formula  symmetry  method  remark  result  expt.
tetragonal Cs2TeI4Br2  I4/mmm, tetragonal  r2SCAN+rVV10  -  ΔE_hull 8 meV per atom; cohesive energy Ec 2.47 eV per atom; crystal density 4.71 g/cm^3; spin-orbit-corrected formation energy per atom -1.035 eV per atom  -
K2LiSnF6  R-3m  r²SCAN  -  ΔE_hull 80 meV per atom; cohesive energy Ec 4.05 eV per atom; crystal density 3.29 g/cm^3; spin-orbit-corrected formation energy per atom -2.866 eV per atom  -
CaMgCrO4F  C2/c  r2SCAN+U  -  ΔE_hull 51 meV per atom; crystal density 3.40 g/cm^3  -
triclinic K2Sb2Se3S  P1, triclinic  r2SCAN+rVV10  -  ΔE_hull 6 meV per atom; cohesive energy Ec 3.15 eV per atom; crystal density 3.91 g/cm^3; spin-orbit-corrected formation energy per atom -0.817 eV per atom  -
triclinic C17H14BrMnN2O4S  P-1, triclinic  r2SCAN+rVV10  -  ΔE_hull 274 meV per atom; cohesive energy Ec 5.04 eV per atom; crystal density 1.81 g/cm^3  -
cubic Na6O(SO4)2  Fm-3m, cubic  r²SCAN  -  ΔE_hull 0.0 meV per atom; cohesive energy Ec 4.11 eV per atom; crystal density 2.58 g/cm^3  -
monoclinic Ba2YAlO5  P2_1/c, monoclinic  r²SCAN  -  ΔE_hull 0.0 meV per atom; cohesive energy Ec 6.24 eV per atom; crystal density 5.40 g/cm^3  -
orthorhombic La2WO6  Pbca, orthorhombic  r²SCAN  -  ΔE_hull 12 meV per atom; cohesive energy Ec 6.92 eV per atom; crystal density 7.10 g/cm^3; spin-orbit-corrected formation energy per atom -3.257 eV per atom  La2WO6 (phase not stated): formation enthalpy = -2807 kJ/mol
tetragonal ZrMoO4  I4_1/amd, tetragonal  r2SCAN+U  -  ΔE_hull 46 meV per atom; crystal density 6.60 g/cm^3  -
rhombohedral MnBr2  R-3m, rhombohedral  r2SCAN+U+rVV10  -  ΔE_hull 0.0 meV per atom; crystal density 4.41 g/cm^3  MnBr2 (P-3m1): density = 4.385 g/cm³ (298 K, specific gravity 25/4 C)
orthorhombic AgCdVO4  Pnma, orthorhombic  r²SCAN  -  ΔE_hull 0.0 meV per atom; cohesive energy Ec 4.61 eV per atom; crystal density 5.94 g/cm^3  -
monoclinic Ag2PdF7  C2/c, monoclinic  r²SCAN  -  ΔE_hull 63 meV per atom; cohesive energy Ec 2.95 eV per atom; crystal density 4.95 g/cm^3  -
monoclinic ZnAlF5  C2/c, monoclinic  r²SCAN  -  ΔE_hull 43 meV per atom; cohesive energy Ec 4.63 eV per atom; crystal density 3.90 g/cm^3  -
trigonal Cu3(PO4)2  P-3m1, trigonal  r²SCAN  -  ΔE_hull 128 meV per atom; cohesive energy Ec 4.71 eV per atom; crystal density 3.60 g/cm^3  -
triclinic PbInF4  P-1, triclinic  r²SCAN  -  ΔE_hull 63 meV per atom; cohesive energy Ec 3.95 eV per atom; crystal density 6.47 g/cm^3; spin-orbit-corrected formation energy per atom -2.426 eV per atom  -
trigonal RbKNiH6  P3m1, trigonal  r2SCAN+rVV10  -  ΔE_hull 46 meV per atom; cohesive energy Ec 2.53 eV per atom; crystal density 2.57 g/cm^3  -
triclinic Ag2ZnAuCl6  P1, triclinic  r2SCAN+rVV10  -  ΔE_hull 80 meV per atom; cohesive energy Ec 2.73 eV per atom; crystal density 4.75 g/cm^3; spin-orbit-corrected formation energy per atom -0.753 eV per atom  -
monoclinic Fe2As2O7·2H2O  P2_1/c, monoclinic  r2SCAN+U  -  ΔE_hull 13 meV per atom; crystal density 3.73 g/cm^3  -
monoclinic K3Sm2TbSe6  C2/m, monoclinic  r2SCAN+rVV10  4f levels left out  ΔE_hull 1 meV per atom; crystal density 4.96 g/cm^3  -
Cs2LiAg3F12  R-3  r²SCAN  -  ΔE_hull 0.0 meV per atom; cohesive energy Ec 3.16 eV per atom; crystal density 4.59 g/cm^3  -
triclinic Hg2CdMnO6  P-1, triclinic  r2SCAN+U  -  ΔE_hull 120 meV per atom; crystal density 7.26 g/cm^3; spin-orbit-corrected formation energy per atom -0.927 eV per atom  -
orthorhombic Sc2S3  Fddd, orthorhombic  r²SCAN  -  ΔE_hull 0.0 meV per atom; cohesive energy Ec 5.58 eV per atom; crystal density 2.89 g/cm^3  cohesive energy = 5.71 eV per atom (heats of formation), density = 2.91 g/cm³ (orthorhombic, 298 K)
KAuCl3  P21/c  r2SCAN+rVV10  -  ΔE_hull 2 meV per atom; cohesive energy Ec 2.97 eV per atom; crystal density 4.24 g/cm^3; spin-orbit-corrected formation energy per atom -1.235 eV per atom  -
NbIrZn2  F-43m  r²SCAN  -  ΔE_hull 21 meV per atom; cohesive energy Ec 4.49 eV per atom; crystal density 11.66 g/cm^3; spin-orbit-corrected formation energy per atom -0.358 eV per atom  -
orthorhombic FeV16O41  Pmm2, orthorhombic  r2SCAN+U+rVV10  -  ΔE_hull 65 meV per atom; crystal density 3.61 g/cm^3  -
rhombohedral Li3CaReN3  R-3, rhombohedral  r²SCAN  -  ΔE_hull 0.0 meV per atom; cohesive energy Ec 4.39 eV per atom; crystal density 5.19 g/cm^3; spin-orbit-corrected formation energy per atom -0.794 eV per atom  -
monoclinic CsNdSnS4  P2_1/m, monoclinic  r2SCAN+rVV10  4f levels left out  ΔE_hull 26 meV per atom; crystal density 4.16 g/cm^3; spin-orbit-corrected formation energy per atom -1.459 eV per atom  -
triclinic C13H23N3O3  P1, triclinic  r2SCAN+rVV10  -  ΔE_hull 111 meV per atom; cohesive energy Ec 4.50 eV per atom; crystal density 1.30 g/cm^3  -
rhombohedral Rb3LiU3Se8  R-3m, rhombohedral  r2SCAN+rVV10  -  ΔE_hull 34 meV per atom; cohesive energy Ec 4.45 eV per atom; crystal density 5.57 g/cm^3; spin-orbit-corrected formation energy per atom -1.540 eV per atom  -
β-RbNdMo2O8  -  r²SCAN  4f levels left out  ΔE_hull 0.0 meV per atom; crystal density 4.47 g/cm^3  -
Na3PaF8  Pm-3m  r²SCAN  -  ΔE_hull 0.0 meV per atom; cohesive energy Ec 5.00 eV per atom; crystal density 4.72 g/cm^3; spin-orbit-corrected formation energy per atom -3.620 eV per atom  -
tetragonal Cs2OsF6  I4/mmm, tetragonal  r²SCAN  -  ΔE_hull 7 meV per atom; cohesive energy Ec 4.17 eV per atom; crystal density 5.09 g/cm^3; spin-orbit-corrected formation energy per atom -2.524 eV per atom  -